Calculated properties

cubic Ba2BiMnO6 (barium bismuth manganese oxide) in Fm-3m; r2SCAN+U; size of the spin moment per manganese atom with spin-orbit interaction included 3.15 μ_B
CsPb2MnCl8 in P-1; r2SCAN+U+rVV10; size of the spin moment per manganese atom with spin-orbit interaction included 3.76 μ_B
tetragonal BBi2Ti4 in I4/mcm; r²SCAN; size of the spin moment per titanium atom with spin-orbit interaction included 0.46 μ_B
orthorhombic RbCoPaS3 (rubidium cobalt protactinium sulfide) in Cmcm; r²SCAN; size of the spin moment per cobalt atom with spin-orbit interaction included 1.71 μ_B; size of the spin moment per protactinium atom with spin-orbit interaction included 0.52 μ_B; total spin magnetic moment with spin-orbit coupling 1.03 μB per formula unit
monoclinic K2ThPuSe4 (potassium thorium plutonium selenide) in P2/m; r2SCAN+rVV10; size of the spin moment per plutonium atom with spin-orbit interaction included 5.00 μ_B
monoclinic MnSbTe4 in C2/m; r2SCAN+rVV10; size of the spin moment per manganese atom with spin-orbit interaction included 3.74 μ_B; size of the spin moment per tellurium atom with spin-orbit interaction included 0.13 μ_B; total spin magnetic moment with spin-orbit coupling 3.04 μB per formula unit
tetragonal BiMnO4 (bismuth manganese oxide) in I4_1/amd; r2SCAN+U; size of the spin moment per manganese atom with spin-orbit interaction included 1.65 μ_B; total spin magnetic moment with spin-orbit coupling 1.99 μB per formula unit
tetragonal Rb2WI6 (rubidium tungsten iodide) in I4/m; r2SCAN+U+rVV10; size of the spin moment per tungsten atom with spin-orbit interaction included 1.60 μ_B